We ran SevenNet-l3i5 (machine-learned potential) on Gd2O3 (space group P-4m2) and found that its ΔE (vs. C2/m phase) is 184.3 meV/atom.